formula  symmetry  system  theory  result
Y2RhIr3Si4  P-4m2  -  r²SCAN  Y 4d electron count per atom (filled states) 2.1; centre of gravity of the occupied Y 4d states with respect to the Fermi energy -2.93 eV; Rh 4d electron count per atom (filled states) 8.4; centre of gravity of the occupied Rh 4d states with respect to the Fermi energy -3.25 eV; Ir 5d electron count per atom (filled states) 8.1; centre of gravity of the occupied Ir 5d states with respect to the Fermi energy -3.49 eV
Au₃RbSi  R3m, no. 160  (112̄0)-plane biaxial strain: +1.5%  HSE06  lowest optical-branch frequency at the BZ center (negative for an imaginary mode) 43.34 1/cm
Y5Te4S  I4/mmm  -  r²SCAN+rVV10  elastic shear modulus 33.8 GPa; tensile modulus 86.6 GPa; Poisson's ratio σ 0.28; density ρ 5.97 g/cm^3; incompressibility K 64.4 GPa; universal anisotropic index 1.4
Y₂O₆S  C2/c, no. 15  -  r²SCAN  Froehlich coupling parameter of the electron polaron 3.58; electron polaron binding energy 225 meV; electron effective mass including polaronic renormalisation 2.7 m0; dimensionless Fröhlich hole–phonon coupling constant 6.51; effective longitudinal optical phonon frequency 60 meV
AlMgGe  Pnma, no. 62  -  r²SCAN  single-crystal elastic constant C11 101 GPa; single-crystal elastic constant C12 41.0 GPa; single-crystal elastic constant C13 53.5 GPa; single-crystal elastic constant C22 110 GPa; single-crystal elastic constant C23 51.9 GPa; single-crystal elastic constant C33 95.5 GPa
HfZr3O8  I-42m  electrons  PBEsol on HSE06 bands  drift mobility at 300 K 30 cm² V⁻¹ s⁻¹; weighted mobility μ_w at 300 K 28 cm² V⁻¹ s⁻¹; carrier diffusion coefficient at 300 K 0.78 cm²/s; carrier momentum relaxation time τ_m at T = 300 K 15 fs; acoustic-mode share of the electrical resistance to the nearest 5 per cent 5; conductivity effective mass at 300 K 0.89 m0
GaAgLa₂Se₅  Cmc2₁, no. 36  -  r²SCAN+SOC  r²SCAN bandgap including SOC 1.07 eV
CdCsH  Cmcm, no. 63  -  r²SCAN+rVV10  formation enthalpy -0.15 eV per atom